First-principles data

monoclinic potassium thallium tungsten oxide KTlW₂O₈ [C2/c, no. 15] by DFT (r2SCAN) => 3p orbital population per K atom (occupied states) 6.0, normalized first moment of the occupied K 3p projected density of states about the VBM -11.00 eV, 6s orbital population per Tl atom (occupied states) 0.7, normalized first moment of the occupied Tl 6s projected density of states about the VBM -5.58 eV, 6p orbital population per Tl atom (occupied states) 0.7, normalized first moment of the occupied Tl 6p projected density of states about the VBM -3.59 eV
tetragonal intermetallic TaW₈ [I4/mmm, no. 139] by DFT (r2SCAN) => absorption cross section per particle volume (C_abs/V) for a small sphere immersed in water, 400 to 700 nm 11 μm²/μm³, absorption cross section per particle volume (C_abs/V) for a small sphere immersed in water, 700 to 1350 nm 4.7 μm²/μm³